Within SevenNet-l3i5 (machine-learned potential), VAu5 (P2/m) is found to have a G_VRH of 17.47 GPa, a polycrystalline Young's modulus (Hill) of 50.12 GPa, a Hill-averaged Poisson ratio of 0.435, an aggregate compressional wave velocity V_P of 3.041 km s⁻¹, a polycrystalline transverse sound velocity of 1.033 km s⁻¹ and a Debye temperature from elastic constants of 134.7 K.
Within PET-MAD-S 1.6 (machine-learned potential), SnGe2Si2 (Cm) is found to have a G_VRH of 39.85 GPa, a polycrystalline Young's modulus (Hill) of 99.72 GPa, a Hill-averaged Poisson ratio of 0.251, a hardness (Vickers, empirical estimate) of 6.017 GPa, an aggregate compressional wave velocity V_P of 5.188 km s⁻¹ and a polycrystalline transverse sound velocity of 2.991 km s⁻¹.
CrRhPd6 (P4/mmm) was studied in PET-OMat-S (machine-learned potential) (remark: not the ground state), where its G_VRH equals 69.32 GPa, its polycrystalline Young's modulus (Hill) equals 171.9 GPa, its single-crystal elastic constant C11 equals 212.6 GPa, its single-crystal elastic constant C12 equals 34.47 GPa, its single-crystal elastic constant C13 equals 77.13 GPa and its single-crystal elastic constant C33 equals 191.9 GPa.
CdHg2Zn2S5 (R3m) was studied in Stillinger-Weber (force field), where its G_VRH equals 31.43 GPa, its polycrystalline Young's modulus (Hill) equals 83.46 GPa, its single-crystal elastic constant C11 equals 128.1 GPa, its single-crystal elastic constant C12 equals 59.32 GPa, its single-crystal elastic constant C13 equals 55.89 GPa and its single-crystal elastic constant C33 equals 129.0 GPa.
Within PET-MAD-S 1.6 (machine-learned potential), Rh4Zn3P (I4/mmm) is found to have a G_VRH of 75.67 GPa, a polycrystalline Young's modulus (Hill) of 199.8 GPa, a single-crystal elastic constant C11 of 299.2 GPa, a single-crystal elastic constant C12 of 126.5 GPa, a single-crystal elastic constant C13 of 136.0 GPa and a single-crystal elastic constant C33 of 268.7 GPa.
Within PET-MAD-S 1.6 (machine-learned potential), LaZnSi (I41md) is found to have a G_VRH of 34.89 GPa, a polycrystalline Young's modulus (Hill) of 87.69 GPa, a single-crystal elastic constant C11 of 104.3 GPa, a single-crystal elastic constant C12 of 39.75 GPa, a single-crystal elastic constant C13 of 33.17 GPa and a single-crystal elastic constant C33 of 120.2 GPa.
Within PET-OMAD-S (machine-learned potential), La3AuZn2 (P4/mmm) (remark: doubtful: it relaxed to a cell whose proportions differ from the given one's by over 8%) is found to have a G_VRH of 13.58 GPa, a polycrystalline Young's modulus (Hill) of 37.61 GPa, a single-crystal elastic constant C11 of 70.96 GPa, a single-crystal elastic constant C12 of 61.97 GPa, a single-crystal elastic constant C13 of 47.63 GPa and a single-crystal elastic constant C33 of 54.19 GPa.
Within MACE-MPA-0 (machine-learned potential), CsRbZn2Bi2 (P4mm) is found to have a G_VRH of 8.12 GPa, a polycrystalline Young's modulus (Hill) of 20.72 GPa, a single-crystal elastic constant C11 of 30.97 GPa, a single-crystal elastic constant C12 of 12.33 GPa, a single-crystal elastic constant C13 of 10.13 GPa and a single-crystal elastic constant C33 of 17.89 GPa.
HfZrInN (P2/m) (1 + 1 superlattice) was studied in MACE-MPA-0 (machine-learned potential), where its G_VRH equals 63.24 GPa, its polycrystalline Young's modulus (Hill) equals 164.1 GPa, its Hill-averaged Poisson ratio equals 0.297, its aggregate compressional wave velocity V_P equals 4.772 km s⁻¹, its polycrystalline transverse sound velocity equals 2.564 km s⁻¹ and its Debye temperature from elastic constants equals 330.2 K.
Ti2Co3Ni4Al5 (P4mm) was studied in PET-OMat-S (machine-learned potential), where its G_VRH equals 62.42 GPa, its polycrystalline Young's modulus (Hill) equals 165.9 GPa, its single-crystal elastic constant C11 equals 199.3 GPa, its single-crystal elastic constant C12 equals 133.4 GPa, its single-crystal elastic constant C13 equals 146.4 GPa and its single-crystal elastic constant C33 equals 211.0 GPa.
LiMg2AlSe4 (I-4) was studied in PBEsol, where its G_VRH equals 16.28 GPa, its polycrystalline Young's modulus (Hill) equals 43.47 GPa, its single-crystal elastic constant C11 equals 57.35 GPa, its single-crystal elastic constant C12 equals 38.55 GPa and its single-crystal elastic constant C13 equals 36.77 GPa.
Within PET-OMat-S (machine-learned potential), Y2Al2Se (R-3m) is found to have a G_VRH of 43.97 GPa, a polycrystalline Young's modulus (Hill) of 107.5 GPa, a single-crystal elastic constant C11 of 145.5 GPa, a single-crystal elastic constant C12 of 43.95 GPa, a single-crystal elastic constant C13 of 36.92 GPa and a single-crystal elastic constant C33 of 79.57 GPa.
Within SevenNet-l3i5+D3(BJ) (machine-learned potential), Rb2LaInO4 (P2/m) (in the Rb2LaYO4 lattice) is found to have a G_VRH of 32.95 GPa, a polycrystalline Young's modulus (Hill) of 84.17 GPa, a Hill-averaged Poisson ratio of 0.277, an aggregate compressional wave velocity V_P of 4.396 km s⁻¹, a polycrystalline transverse sound velocity of 2.441 km s⁻¹ and a Debye temperature from elastic constants of 306.9 K.
Within EAM (force field), FeCoNi3 (Cmcm) is found to have a G_VRH of 68.16 GPa, a polycrystalline Young's modulus (Hill) of 179.7 GPa, a Hill-averaged Poisson ratio of 0.318, an aggregate compressional wave velocity V_P of 5.414 km s⁻¹, a polycrystalline transverse sound velocity of 2.798 km s⁻¹ and a Debye temperature from elastic constants of 418.1 K.
Within PET-OMat-S (machine-learned potential), TaRuBi (F-43m) is found to have a G_VRH of 43.57 GPa, a polycrystalline Young's modulus (Hill) of 120.2 GPa, a single-crystal elastic constant C11 of 234.0 GPa, a single-crystal elastic constant C12 of 133.4 GPa, a single-crystal elastic constant C44 of 39.58 GPa and a Hill-averaged Poisson ratio of 0.380.
Within MACE-MPA-0 (machine-learned potential), FePd6Au (P4/mmm) is found to have a G_VRH of 56.39 GPa, a polycrystalline Young's modulus (Hill) of 151.0 GPa, a single-crystal elastic constant C11 of 198.0 GPa, a single-crystal elastic constant C12 of 140.8 GPa, a single-crystal elastic constant C13 of 133.4 GPa and a single-crystal elastic constant C33 of 197.5 GPa.
In4PAsSb2 (Amm2) (at 1 GPa) was studied in r2SCAN, where its G_VRH equals 25.55 GPa, its polycrystalline Young's modulus (Hill) equals 66.58 GPa, its Hill-averaged Poisson ratio equals 0.303, its aggregate compressional wave velocity V_P equals 4.046 km s⁻¹, its polycrystalline transverse sound velocity equals 2.152 km s⁻¹ and its Debye temperature from elastic constants equals 229.3 K.
Mg2Hg2Se3Te (R3m) was studied in PET-OMat-S (machine-learned potential), where its G_VRH equals 14.77 GPa, its polycrystalline Young's modulus (Hill) equals 39.49 GPa, its Hill-averaged Poisson ratio equals 0.337, its aggregate compressional wave velocity V_P equals 3.279 km s⁻¹, its polycrystalline transverse sound velocity equals 1.628 km s⁻¹ and its Debye temperature from elastic constants equals 174.4 K.
Ir4Zn3Si (I4/mmm) was studied in PET-MAD-S 1.6 (machine-learned potential), where its G_VRH equals 104.4 GPa, its polycrystalline Young's modulus (Hill) equals 271.4 GPa, its single-crystal elastic constant C11 equals 376.8 GPa, its single-crystal elastic constant C12 equals 157.5 GPa, its single-crystal elastic constant C13 equals 155.5 GPa and its single-crystal elastic constant C33 equals 340.0 GPa.
Ti2Mo2N3 (I4/mmm) was studied in PET-OMat-S (machine-learned potential), where its G_VRH equals 158.1 GPa, its polycrystalline Young's modulus (Hill) equals 397.1 GPa, its single-crystal elastic constant C11 equals 554.4 GPa, its single-crystal elastic constant C12 equals 105.0 GPa, its single-crystal elastic constant C13 equals 137.3 GPa and its single-crystal elastic constant C33 equals 571.1 GPa.
Within EAM (force field), Ta3Ag2 (I4/mmm) (remark: doubtful: it relaxed to a cell whose proportions differ from the given one's by over 8%) is found to have a G_VRH of 46.28 GPa, a polycrystalline Young's modulus (Hill) of 125.0 GPa, a single-crystal elastic constant C11 of 173.9 GPa, a single-crystal elastic constant C12 of 120.4 GPa, a single-crystal elastic constant C13 of 124.9 GPa and a single-crystal elastic constant C33 of 163.4 GPa.
CaAl2As2 (P63/mmc) was studied in PET-OMat-S (machine-learned potential), where its G_VRH equals 41.39 GPa, its polycrystalline Young's modulus (Hill) equals 100.1 GPa, its single-crystal elastic constant C11 equals 117.4 GPa, its single-crystal elastic constant C12 equals 29.98 GPa, its single-crystal elastic constant C13 equals 28.30 GPa and its single-crystal elastic constant C33 equals 109.3 GPa.
Within PET-OMat-S (machine-learned potential), Nb3V3Fe2 (C2/m) is found to have a G_VRH of 60.49 GPa, a polycrystalline Young's modulus (Hill) of 163.3 GPa, an energy relative to the Fmmm ordering with 75% unlike pairs of -14.48 meV atom⁻¹, a Hill-averaged Poisson ratio of 0.350, an aggregate compressional wave velocity V_P of 5.805 km s⁻¹ and a polycrystalline transverse sound velocity of 2.791 km s⁻¹.
Within PET-OMat-S (machine-learned potential), Sr2AsI (R-3m) is found to have a G_VRH of 15.49 GPa, a polycrystalline Young's modulus (Hill) of 38.55 GPa, a single-crystal elastic constant C11 of 51.80 GPa, a single-crystal elastic constant C12 of 14.15 GPa, a single-crystal elastic constant C13 of 14.63 GPa and a single-crystal elastic constant C33 of 38.04 GPa.